Simulation summary

* Ba3SrAu4Sn2 [C2]: DFT-PBEsol unit cell volume (20 atoms) 574.9 Å³
* PtPdCo4 [F-43m, #216]: PET-OMat-S (machine-learned potential) cell volume 301.3 Å³, number of atoms in the cell 24
* SrGa2B2O7 [Cmcm, #63]: r2SCAN+rVV10 volume of the conventional unit cell (48 atoms) 551.0 Å³, volume per atom 11.48 Å³
* Al4Se3S3 [Cm, #8]: optB88-vdW cell volume V (20 atoms) 433.0 Å³, volume per atom 21.65 Å³
* ZrPd2P2 [P-3m1, #164]: DFT (r2SCAN) cell volume V (5 atoms) 82.80 Å³, volume per atom 16.56 Å³
* MgMo2Se7 [P1, #1]: r2SCAN+rVV10 unit-cell volume (Z = 1) 227.2 Å³
* HfSnSe4 [P-1, #2]: r2SCAN+D3(BJ) conventional cell volume (6 atoms) 157.7 Å³
* RePt [P-3m1, #164]: DFT (r2SCAN) unit cell volume 59.84 Å³, number of formula units Z 2, volume per atom 14.96 Å³
* MgZnMnTi3O8 [R3m, #160]: DFT (r2SCAN) volume of the conventional unit cell (hexagonal axes) 457.8 Å³, number of formula units Z 3
* brucite MgH2O2 [P-3m1, #164]: MACE-MPA-0+D3(BJ) (machine-learned potential) unit cell volume (Z = 1) 39.96 Å³
* Fe5TiO8 [R-3m, #166]: DFT-PBE (remark: not the ground state) unit cell volume (hexagonal axes) 464.9 Å³, number of formula units Z 3, volume per atom 11.07 Å³
* A15 Nb3Pt: TM unit-cell volume (8 atoms) 136.5 Å³, volume per atom 17.06 Å³
* Mg3Y [Pm-3m, #221]: hybrid DFT (HSE06) unit cell volume 102.2 Å³, number of formula units Z 1
* BeSe [P-3m1]: rVV10 cell volume 74.90 Å³, number of formula units Z 2, volume per atom 18.73 Å³
* Pt4ZnGa3Ge4 [P-43m, #215]: DFT (r2SCAN) unit cell volume 211.6 Å³, number of atoms in the cell 12
* CdSiAs2 [R3m, #160]: DFT-PBE conventional cell volume (hexagonal axes) 308.6 Å³, number of formula units Z 3
* Ti2MnIr2CoAl2 [P-4m2, #115]: AM05 volume of the conventional unit cell (8 atoms) 104.3 Å³
* hexagonal LiO: DFT (LDA) volume of the conventional unit cell 62.44 Å³, number of atoms in the cell 8
* Ba2CoWO6 [Fm-3m, #225]: DFT (r2SCAN) conventional cell volume 532.0 Å³, number of formula units Z 4, volume per atom 13.30 Å³
* Cd2Hg5Te7 [R3m, #160]: Stillinger-Weber (force field) cell volume (hexagonal axes) 1419 Å³, number of formula units Z 3
* NaCu2NbS4 [Ama2, #40]: DFT (r2SCAN) cell volume V (Z = 4) 765.4 Å³
* SI [Aea2, #41]: rev-vdW-DF2 unit cell volume (Z = 8) 504.8 Å³
* VCd2Ge [P4/mmm, #123]: DFT-PBE volume of the unit cell 75.04 Å³, number of atoms in the cell 4
* KAs2 [C2/m, #12]: DFT (r2SCAN) volume of the unit cell 350.2 Å³, number of formula units Z 4
* Al2GaNSb2 [P3m1, #156]: DFT-PBE (remark: doubtful: the cell isn't fully relaxed) volume of the unit cell (6 atoms) 143.1 Å³, volume per atom 23.84 Å³
* KZnWNbO6 [F-43m]: DFT-PBE unit cell volume 503.3 Å³, number of formula units Z 4, volume per atom 12.58 Å³
* ZnHgS2 [P3m1, #156]: PET-OMat-S (machine-learned potential) volume of the unit cell 93.67 Å³, number of formula units Z 1
* ZnTe: PET-OMat-S+D3(BJ) (machine-learned potential) cell volume V (8 atoms) 225.6 Å³, volume per atom 28.20 Å³
* NbRu2Al [P4/mmm, #123]: DFT-PBEsol unit cell volume 57.34 Å³, number of atoms in the cell 4
* Cs2C7N10 [P1, #1]: r2SCAN+rVV10 unit-cell volume (Z = 1) 277.2 Å³
* TaMo3CN3 [P3m1]: hybrid DFT (HSE06) cell volume V (8 atoms) 97.09 Å³, volume per atom 12.14 Å³
* CrTiF6 [Imma, #74]: r2SCAN+U unit-cell volume 552.3 Å³, number of atoms in the cell 32